Computed values

r2SCAN+U predicts that K₄AgPu₃O₁₂ (C2/m) has a total spin magnetization with SOC of 4.70 μB per formula unit.
r2SCAN predicts that La4Sn2P (C2/m) has a total spin magnetization with SOC of 1.58 μB per formula unit.
r2SCAN predicts that Zr3Ni8Au (P3m1) has a total spin magnetization with SOC of 0.20 μB per formula unit.
r2SCAN predicts that Hf4NiSi (P4/mcc) has a total spin magnetization with SOC of 0.25 μB per formula unit.
r2SCAN gives La4Cu3Au (Pmm2) a total spin magnetization with SOC of 0.15 μB per formula unit.
r2SCAN gives Ba5AuO (C2/c) a total spin magnetization with SOC of 0.24 μB per formula unit.
r2SCAN gives Ba₆PdAu (R3̄) a total spin magnetization with SOC of 0.64 μB per formula unit.
r2SCAN predicts that Sc₈IrAu₂ (C2/m) has a total spin magnetization with SOC of 0.96 μB per formula unit.
r2SCAN+rVV10 gives Ba₆RhTe₂I₃ (C2/m) a total spin magnetization with SOC of 1.20 μB per formula unit.
r2SCAN predicts that Ba12MgAu6 (Im-3) has a total spin magnetization with SOC of 0.97 μB per formula unit.